First-principles data

- manganese rhodium sulfide Mn4RhS8 (space group C2/m), start: HSE06: spin-polarised G0W0 from HSE06 (with PBEsol+U's spin-orbit coupling added) conduction band edge spin splitting (HSE06+G0W0 with SOC) 0.00 eV, HSE06+G0W0+SOC energy of the lowest empty d level relative to the conduction band minimum 0.00 eV
- monoclinic vanadium(III) oxide: spin-polarised G0W0 from HSE06 (with PBEsol+U's spin-orbit coupling added) conduction band edge spin splitting (HSE06+G0W0 with SOC) 0.00 eV, Eg (HSE06+G0W0+SOC) 2.25 eV, HSE06+G0W0+SOC energy of the lowest empty d level relative to the conduction band minimum 0.00 eV